DFT results

BaSr2PdO5 (space group Immm) by r2SCAN => elastic stiffness constant C44 67.4 GPa, elastic stiffness constant C55 56.9 GPa, elastic stiffness constant C66 29.8 GPa
Ga3La3Ru2 (space group C2/m) by r2SCAN => elastic stiffness constant C11 103 GPa, elastic stiffness constant C12 63.5 GPa, elastic stiffness constant C13 29.3 GPa, elastic stiffness constant C22 134 GPa, elastic stiffness constant C23 41.3 GPa, elastic stiffness constant C33 130 GPa
GeRuV2 (space group Ama2) by r2SCAN => elastic stiffness constant C11 378 GPa, elastic stiffness constant C12 138 GPa, elastic stiffness constant C13 127 GPa, elastic stiffness constant C22 360 GPa, elastic stiffness constant C23 169 GPa, elastic stiffness constant C33 385 GPa
baghdadite (Ca3O9Si2Zr) by r2SCAN => elastic stiffness constant C11 208 GPa, elastic stiffness constant C12 80.9 GPa, elastic stiffness constant C13 70.2 GPa, elastic stiffness constant C22 166 GPa, elastic stiffness constant C23 76.3 GPa, elastic stiffness constant C33 197 GPa
O6RhY2Zn (space group P2_1/c) by r2SCAN => elastic stiffness constant C11 260 GPa, elastic stiffness constant C12 158 GPa, elastic stiffness constant C13 122 GPa, elastic stiffness constant C22 311 GPa, elastic stiffness constant C23 156 GPa, elastic stiffness constant C33 242 GPa
FeNi2Ti3 (space group P4/mmm) by r2SCAN => elastic stiffness constant C11 210 GPa, elastic stiffness constant C12 104 GPa, elastic stiffness constant C13 136 GPa, elastic stiffness constant C33 218 GPa, elastic stiffness constant C44 51.8 GPa, elastic stiffness constant C66 59.6 GPa
Ca2MnSbO6 (space group P21/m) by r2SCAN+U => elastic stiffness constant C44 102 GPa, elastic stiffness constant C55 60.2 GPa, elastic stiffness constant C66 80.2 GPa, elastic stiffness constant C15 22.7 GPa, elastic stiffness constant C25 5.4 GPa, elastic stiffness constant C35 27.0 GPa
La5B4N9 (space group Pbcm) by r2SCAN => elastic stiffness constant C44 55.1 GPa, elastic stiffness constant C55 56.8 GPa, elastic stiffness constant C66 76.7 GPa
CaAgBi2 (space group P4/nmm) by r2SCAN+rVV10 => elastic stiffness constant C11 81.2 GPa, elastic stiffness constant C12 44.5 GPa, elastic stiffness constant C13 34.9 GPa, elastic stiffness constant C33 61.5 GPa, elastic stiffness constant C44 14.5 GPa, elastic stiffness constant C66 27.2 GPa
ZnIn2CrO6 (space group P1) by r2SCAN+U => elastic stiffness constant C45 1.8 GPa, elastic stiffness constant C46 -1.1 GPa, elastic stiffness constant C56 18.6 GPa
As2MnO6 (space group P-31m) by r2SCAN+U => elastic stiffness constant C11 365 GPa, elastic stiffness constant C12 151 GPa, elastic stiffness constant C13 70.0 GPa, elastic stiffness constant C33 183 GPa, elastic stiffness constant C44 49.1 GPa, elastic stiffness constant C15 6.6 GPa
AlGaNi2 (space group P4/mmm) by r2SCAN => elastic stiffness constant C11 216 GPa, elastic stiffness constant C12 160 GPa, elastic stiffness constant C13 158 GPa, elastic stiffness constant C33 220 GPa, elastic stiffness constant C44 118 GPa, elastic stiffness constant C66 120 GPa
Cu3MnPd12 (space group P4/mmm) by r2SCAN => elastic stiffness constant C11 214 GPa, elastic stiffness constant C12 152 GPa, elastic stiffness constant C13 156 GPa, elastic stiffness constant C33 215 GPa, elastic stiffness constant C44 78.6 GPa, elastic stiffness constant C66 74.2 GPa
K3In(IO3)6 (space group P-1) by r2SCAN => elastic stiffness constant C44 21.4 GPa, elastic stiffness constant C55 22.3 GPa, elastic stiffness constant C66 20.2 GPa, elastic stiffness constant C14 -1.4 GPa, elastic stiffness constant C15 3.2 GPa, elastic stiffness constant C16 5.7 GPa
monoclinic Gd2MoO6 by r2SCAN => elastic stiffness constant C11 188 GPa, elastic stiffness constant C12 68.5 GPa, elastic stiffness constant C13 87.2 GPa, elastic stiffness constant C22 199 GPa, elastic stiffness constant C23 77.5 GPa, elastic stiffness constant C33 231 GPa
InO8P2V (space group C2/m) by r2SCAN+U => elastic stiffness constant C46 0.4 GPa
PbTe (space group Cmcm) by r2SCAN+rVV10 => elastic stiffness constant C11 73.5 GPa, elastic stiffness constant C12 2.9 GPa, elastic stiffness constant C13 47.2 GPa, elastic stiffness constant C22 47.3 GPa, elastic stiffness constant C23 7.0 GPa, elastic stiffness constant C33 75.4 GPa
Zr3Fe2Rh (space group P4/mmm) by r2SCAN => elastic stiffness constant C11 223 GPa, elastic stiffness constant C12 85.7 GPa, elastic stiffness constant C13 75.3 GPa, elastic stiffness constant C33 221 GPa, elastic stiffness constant C44 35.4 GPa, elastic stiffness constant C66 50.8 GPa
Sr2ZnAl3 (space group Cm) by r2SCAN => elastic stiffness constant C46 9.9 GPa
Cs3TlBi2 (space group Ibam) by r2SCAN+rVV10 => elastic stiffness constant C11 13.0 GPa, elastic stiffness constant C12 8.3 GPa, elastic stiffness constant C13 4.1 GPa, elastic stiffness constant C22 22.2 GPa, elastic stiffness constant C23 8.5 GPa, elastic stiffness constant C33 24.4 GPa
Ba6NP3 (space group R-3) by r2SCAN+rVV10 => elastic stiffness constant C11 51.9 GPa, elastic stiffness constant C12 25.9 GPa, elastic stiffness constant C13 23.1 GPa, elastic stiffness constant C33 25.3 GPa, elastic stiffness constant C44 9.7 GPa, elastic stiffness constant C14 -2.5 GPa
AgO3Ti (space group P-1) by r2SCAN => elastic stiffness constant C11 285 GPa, elastic stiffness constant C12 98.3 GPa, elastic stiffness constant C13 104 GPa, elastic stiffness constant C22 149 GPa, elastic stiffness constant C23 77.7 GPa, elastic stiffness constant C33 177 GPa
CrCuPt2 (space group P4/mmm) by r2SCAN => elastic stiffness constant C11 300 GPa, elastic stiffness constant C12 166 GPa, elastic stiffness constant C13 167 GPa, elastic stiffness constant C33 268 GPa, elastic stiffness constant C44 115 GPa, elastic stiffness constant C66 124 GPa
Sc8CoPt2 (space group C2/m) by r2SCAN => elastic stiffness constant C46 8.2 GPa
K2Se4SnZr (space group P2/m) by r2SCAN+rVV10 => elastic stiffness constant C46 11.6 GPa
Al2O15Ti7 (space group P-1) by r2SCAN+U => elastic stiffness constant C11 351 GPa, elastic stiffness constant C12 163 GPa, elastic stiffness constant C13 131 GPa, elastic stiffness constant C22 352 GPa, elastic stiffness constant C23 117 GPa, elastic stiffness constant C33 385 GPa
Ba3SrMg4F16 (space group Cm) by r2SCAN => elastic stiffness constant C44 49.0 GPa, elastic stiffness constant C55 31.7 GPa, elastic stiffness constant C66 39.6 GPa, elastic stiffness constant C15 -5.3 GPa, elastic stiffness constant C25 -15.3 GPa, elastic stiffness constant C35 -4.6 GPa
HgMg4S5 (space group R3m) by r2SCAN => elastic stiffness constant C11 91.5 GPa, elastic stiffness constant C12 46.5 GPa, elastic stiffness constant C13 40.2 GPa, elastic stiffness constant C33 98.7 GPa, elastic stiffness constant C44 16.7 GPa, elastic stiffness constant C14 -8.7 GPa
Ba2P2Si (space group P2_1/c) by r2SCAN+rVV10 => elastic stiffness constant C46 -5.5 GPa
BaCuO4Sr (space group I4mm) by r2SCAN => elastic stiffness constant C11 198 GPa, elastic stiffness constant C12 68.3 GPa, elastic stiffness constant C13 62.3 GPa, elastic stiffness constant C33 186 GPa, elastic stiffness constant C44 45.0 GPa, elastic stiffness constant C66 63.8 GPa
FeS6F2 (space group P-1) by r2SCAN+rVV10 => elastic stiffness constant C24 -9.4 GPa, elastic stiffness constant C25 -1.0 GPa, elastic stiffness constant C26 0.6 GPa, elastic stiffness constant C34 -9.7 GPa, elastic stiffness constant C35 3.0 GPa, elastic stiffness constant C36 -0.9 GPa
BaMg2Ir2 (space group I4/mmm) by r2SCAN => elastic stiffness constant C11 124 GPa, elastic stiffness constant C12 30.6 GPa, elastic stiffness constant C13 60.4 GPa, elastic stiffness constant C33 135 GPa, elastic stiffness constant C44 35.9 GPa, elastic stiffness constant C66 30.8 GPa